Computed values

Q: What does r2SCAN+rVV10 give for MnGa2TeSe3 (P1) (300 K)?
A: The lattice component of thermal conductivity (κl) is 5.4 W m⁻¹ K⁻¹, the phonon thermal conductivity of the isotopically pure crystal is 5.5 W m⁻¹ K⁻¹, the κ_lat (grain size 100 nm) is 2.9 W m⁻¹ K⁻¹, the phononic thermal diffusivity is 3.6 mm²/s, the heat capacity at constant volume (Cv) is 1.50 MJ/(m³ K) and the mode-heat-capacity-weighted average anharmonic linewidth as a percentage of frequency is 0.93.

Task: estimate the r2SCAN result for ZnCd4SeSTe3 (Cm).
Answer: reciprocal of the direction-averaged inverse hole effective mass 0.447 m₀ and E_mix (ref. ZnCd4Se2Te3 and ZnCd4S2Te3, both Cm) 4.931 meV/atom

Task: estimate the r2SCAN+U result for Cu3Nb2O8 (P-1).
Answer: average Bader charge of Cu 1.28 e, average Bader charge of Nb 2.77 e and average Bader charge of O -1.17 e

Task: estimate the r2SCAN+rVV10 result for a-S-As-Te-Ge (30 at.% As, 26 at.% Te and 12 at.% Ge, balance S) (remark: a learned potential made the glass; this method failed its lab check; its conductivities tend to be low).
Answer: harmonic (Allen-Feldman) thermal conductivity at 600 K 0.145 W m⁻¹ K⁻¹